First-principles data

C$_{2}$MgO$_{6}$Rb$_{2}$ [No. 166] by DFT (r2SCAN) => magnitude of the Mg quadrupole coupling constant 3.63 MHz, highest Mg NQR frequency 1.09 MHz, zz component of the C electric-field-gradient tensor in its principal axis system 3.00 ×10²¹ V/m², asymmetry parameter η of the C EFG tensor 0.00, zz component of the O electric-field-gradient tensor in its principal axis system -13.4 ×10²¹ V/m², asymmetry parameter η of the O EFG tensor 0.95
CsSrPS4 [P21/m] by r2SCAN+rVV10 => magnitude of the Sr quadrupole coupling constant 28.9 MHz, highest Sr NQR frequency 4.67 MHz, zz component of the P electric-field-gradient tensor in its principal axis system 0.92 ×10²¹ V/m², asymmetry parameter η of the P EFG tensor 0.57
CsBaUSe4 [Cmcm] by r2SCAN+rVV10 => magnitude of the Ba quadrupole coupling constant 23.1 MHz, highest Ba NQR frequency 11.6 MHz
BiGaO$_{6}$Sr$_{3}$ [No. 14] by DFT (r2SCAN) => magnitude of the Ga quadrupole coupling constant 35.3 MHz, highest Ga NQR frequency 17.7 MHz
NiNpRbS$_{4}$ [No. 11] by DFT (r2SCAN) => magnitude of the Ni quadrupole coupling constant 22.6 MHz, highest Ni NQR frequency 12.4 MHz
GeSeTe$_{3}$Zr [No. 36] by r2SCAN+rVV10 => magnitude of the Ge quadrupole coupling constant 56.6 MHz, highest Ge NQR frequency 9.42 MHz, zz component of the Se electric-field-gradient tensor in its principal axis system 37.6 ×10²¹ V/m², asymmetry parameter η of the Se EFG tensor 0.08
Ba$_{2}$Ga$_{3}$GeNi$_{4}$ [No. 115] by DFT (r2SCAN) => magnitude of the Ge quadrupole coupling constant 31.3 MHz, highest Ge NQR frequency 5.22 MHz
CuPt$_{2}$Ti [No. 139] by DFT (r2SCAN) => magnitude of the Cu quadrupole coupling constant 16.5 MHz, highest Cu NQR frequency 8.23 MHz
Nb$_{2}$PdS$_{2}$Se$_{4}$ [No. 12] by r2SCAN+rVV10 => magnitude of the S quadrupole coupling constant 10.1 MHz, highest S NQR frequency 5.07 MHz
Ba2SrB2S6 [C2/m] by r2SCAN+rVV10 => magnitude of the Sr quadrupole coupling constant 40.5 MHz, highest Sr NQR frequency 6.62 MHz, zz component of the B electric-field-gradient tensor in its principal axis system 2.49 ×10²¹ V/m², asymmetry parameter η of the B EFG tensor 0.04, magnitude of the B quadrupole coupling constant 2.44 MHz, highest B NQR frequency 1.22 MHz
GeHfSe$_{3}$ [No. 62] by r2SCAN+rVV10 => magnitude of the Ge quadrupole coupling constant 23.0 MHz, highest Ge NQR frequency 3.79 MHz
Cs$_{2}$HfLa$_{2}$Se$_{6}$ [No. 12] by r2SCAN+rVV10 => magnitude of the La quadrupole coupling constant 26.1 MHz, highest La NQR frequency 5.60 MHz, zz component of the Hf electric-field-gradient tensor in its principal axis system 1.80 ×10²¹ V/m², asymmetry parameter η of the Hf EFG tensor 0.84, magnitude of the Hf quadrupole coupling constant 147 MHz, highest Hf NQR frequency 29.0 MHz
AlCa$_{2}$Si$_{2}$ [No. 127] by DFT (r2SCAN) => magnitude of the Al quadrupole coupling constant 2.30 MHz, highest Al NQR frequency 0.690 MHz, zz component of the Si electric-field-gradient tensor in its principal axis system -4.04 ×10²¹ V/m², asymmetry parameter η of the Si EFG tensor 0.16
AcIMgO$_{6}$ [No. 149] by DFT (r2SCAN) => magnitude of the O quadrupole coupling constant 8.70 MHz, highest O NQR frequency 2.61 MHz
BiK$_{7}$O$_{2}$ [No. 65] by r2SCAN+rVV10 => magnitude of the O quadrupole coupling constant 1.01 MHz, highest O NQR frequency 0.298 MHz
Cl$_{3}$I$_{3}$KNb [No. 160] by r2SCAN+rVV10 => magnitude of the Nb quadrupole coupling constant 0.134 MHz, highest Nb NQR frequency 0.022 MHz, zz component of the I electric-field-gradient tensor in its principal axis system 27.6 ×10²¹ V/m², asymmetry parameter η of the I EFG tensor 0.31, magnitude of the I quadrupole coupling constant 460 MHz, highest I NQR frequency 135 MHz
C$_{12}$H$_{22}$Cl$_{2}$CoN$_{2}$O$_{12}$ [No. 2] by r2SCAN+U+rVV10 => magnitude of the Co quadrupole coupling constant 116 MHz, highest Co NQR frequency 23.8 MHz, zz component of the Cl electric-field-gradient tensor in its principal axis system 35.0 ×10²¹ V/m², asymmetry parameter η of the Cl EFG tensor 0.16, magnitude of the Cl quadrupole coupling constant 69.1 MHz, highest Cl NQR frequency 34.7 MHz
C$_{19}$H$_{20}$INO$_{3}$ [No. 1] by r2SCAN+rVV10 => magnitude of the I quadrupole coupling constant 143 MHz, highest I NQR frequency 41.7 MHz
Mn$_{2}$VZn [No. 123] by DFT (r2SCAN) => magnitude of the Mn quadrupole coupling constant 5.30 MHz, highest Mn NQR frequency 1.56 MHz, zz component of the Zn electric-field-gradient tensor in its principal axis system 2.01 ×10²¹ V/m², asymmetry parameter η of the Zn EFG tensor 0.00, magnitude of the Zn quadrupole coupling constant 5.93 MHz, highest Zn NQR frequency 1.78 MHz
Ti4AuGaN2 [P-6m2] by DFT (r2SCAN) => magnitude of the N quadrupole coupling constant 0.036 MHz, highest N NQR frequency 0.027 MHz
GaLa$_{2}$Pt$_{9}$ [No. 65] by DFT (r2SCAN) => magnitude of the Ga quadrupole coupling constant 36.9 MHz, highest Ga NQR frequency 19.0 MHz
B$_{4}$MgMn [No. 65] by DFT (r2SCAN) => magnitude of the Mn quadrupole coupling constant 35.1 MHz, highest Mn NQR frequency 10.4 MHz
AlCo$_{2}$Sc [No. 51] by DFT (r2SCAN) => magnitude of the Al quadrupole coupling constant 5.91 MHz, highest Al NQR frequency 1.77 MHz
BaGe3 [P63/mmc] by DFT (r2SCAN) => magnitude of the Ge quadrupole coupling constant 39.1 MHz, highest Ge NQR frequency 6.33 MHz
C$_{5}$H$_{5}$N$_{6}$NaO [No. 14] by r2SCAN+rVV10 => magnitude of the O quadrupole coupling constant 8.71 MHz, highest O NQR frequency 2.37 MHz
Cr$_{3}$CsSe$_{3}$ [No. 176] by DFT (r2SCAN) => magnitude of the Cr quadrupole coupling constant 9.83 MHz, highest Cr NQR frequency 5.50 MHz, zz component of the Se electric-field-gradient tensor in its principal axis system -6.20 ×10²¹ V/m², asymmetry parameter η of the Se EFG tensor 0.36
Ba$_{2}$Ge$_{3}$Pt$_{4}$Zn [No. 115] by DFT (r2SCAN) => magnitude of the Zn quadrupole coupling constant 10.8 MHz, highest Zn NQR frequency 3.25 MHz
Na$_{2}$O$_{7}$SrTa$_{2}$ [No. 139] by DFT (r2SCAN) => magnitude of the Sr quadrupole coupling constant 11.9 MHz, highest Sr NQR frequency 1.99 MHz, zz component of the Ta electric-field-gradient tensor in its principal axis system -14.4 ×10²¹ V/m², asymmetry parameter η of the Ta EFG tensor 0.00, magnitude of the Ta quadrupole coupling constant 1105 MHz, highest Ta NQR frequency 237 MHz
Bi$_{2}$GaK$_{2}$Li [No. 72] by r2SCAN+rVV10 => magnitude of the Li quadrupole coupling constant 0.058 MHz, highest Li NQR frequency 0.031 MHz, zz component of the Ga electric-field-gradient tensor in its principal axis system 1.68 ×10²¹ V/m², asymmetry parameter η of the Ga EFG tensor 0.32, magnitude of the Ga quadrupole coupling constant 6.94 MHz, highest Ga NQR frequency 3.53 MHz
Cl$_{2}$I$_{2}$Pt [No. 65] by r2SCAN+rVV10 => magnitude of the Cl quadrupole coupling constant 55.8 MHz, highest Cl NQR frequency 27.9 MHz
Cl$_{8}$Mn$_{3}$V [No. 166] by r2SCAN+U+rVV10 => magnitude of the V quadrupole coupling constant 0.0073 MHz, highest V NQR frequency 0.0016 MHz
ScZrRuAl [P4mm] by DFT (r2SCAN) => magnitude of the Zr quadrupole coupling constant 4.69 MHz, highest Zr NQR frequency 1.41 MHz, zz component of the Ru electric-field-gradient tensor in its principal axis system 1.55 ×10²¹ V/m², asymmetry parameter η of the Ru EFG tensor 0.00, magnitude of the Ru quadrupole coupling constant 17.2 MHz, highest Ru NQR frequency 5.16 MHz